Computed values

Formula & Symmetry & Functional & Result \\
\hline
GeSi₂As₃ & C2/m, monoclinic & optB86b-vdW & unit cell volume (24 atoms) 551.8 Å³ \\
W₂SeTe₃ & P3m1, trigonal & MACE-MPA-0+D3(BJ) (machine-learned potential) & unit cell volume (6 atoms) 140.6 Å³; volume per atom 23.43 Å³ \\
HS & Fm-3m & r2SCAN+rVV10 & cell volume V (Z = 4) 76.74 Å³ \\
CaCu5-type YNi₅ & - & SevenNet-l3i5 (machine-learned potential) & conventional cell volume (Z = 1) 81.48 Å³ \\
Si3C2Ge & Cm & r²SCAN & volume of the conventional unit cell (12 atoms) 163.9 Å³; volume per atom 13.66 Å³ \\
PbGeSi4N8 & Pm & r²SCAN & cell volume V 165.2 Å³; number of formula units Z 1 \\
Bi & Im-3m, cubic & CHGNet 0.3.0 (machine-learned potential) & unit cell volume 64.51 Å³; number of atoms in the cell 2 \\
ZrTiN (zirconium titanium nitride) & Pmn2₁, orthorhombic & PET-OMat-S (machine-learned potential) & unit-cell volume (Z = 2) 86.04 Å³ \\
intermetallic HfFeZn₂ & P3m1, trigonal & r²SCAN & unit-cell volume (80 atoms) 1213 Å³ \\
HfCuAgZn & F-43m & r²SCAN & cell volume 254.1 Å³; number of atoms in the cell 16 \\
NaNi₃O₆ (sodium nickel oxide) & C2/m, monoclinic & r2SCAN+U & unit cell volume 229.6 Å³; number of atoms in the cell 20; volume per atom 11.48 Å³ \\
Rb₃SbO₄ & I-42m, tetragonal & r²SCAN & unit cell volume (16 atoms) 366.7 Å³ \\